hexagonal SnZnO2 (space group P63mc)
functional: r²SCAN+rVV10
conventional cell volume: 121.0 Å³
number of atoms in the cell: 8
volume per atom: 15.13 Å³

hexagonal RbBaAs (space group P63/mmc)
functional: r2SCAN
unit-cell volume (6 atoms): 208.9 Å³

rhombohedral Ti3WN6 (space group R3)
functional: r2SCAN
unit cell volume (hexagonal axes): 319.2 Å³
number of formula units Z: 3
volume per atom: 10.64 Å³

HfTaCN (space group P3m1)
functional: PBEsol
cell volume V: 46.14 Å³
number of formula units Z: 1

CdZn3S2Se2 (space group R3m)
functional: MACE-MPA-0+D3(BJ) (machine-learned potential)
unit-cell volume (hexagonal axes): 538.2 Å³
number of formula units Z: 3
volume per atom: 22.42 Å³

orthorhombic YMgIr2Zn2 (space group Imm2)
functional: r2SCAN
unit cell volume: 201.2 Å³
number of atoms in the cell: 12

Sc3In2Se6 (space group C2/m)
functional: r²SCAN+rVV10
volume of the unit cell (Z = 2): 554.2 Å³

tetragonal CrTiO4 (space group I41md)
functional: r2SCAN
cell volume (Z = 4): 237.8 Å³
volume per atom: 9.910 Å³

tetragonal Zr4CoAg (space group P4/mmm)
functional: r2SCAN
unit cell volume (6 atoms): 119.9 Å³

wurtzite LiBr
functional: r²SCAN+rVV10
unit cell volume (Z = 2): 97.92 Å³
volume per atom: 24.48 Å³

HfTi2NiPd3As4 (space group Pm)
functional: r2SCAN
unit-cell volume (Z = 1): 182.5 Å³
volume per atom: 16.59 Å³

rhombohedral MnHfF6 (space group R-3)
functional: r2SCAN
unit cell volume (hexagonal axes, Z = 3): 385.0 Å³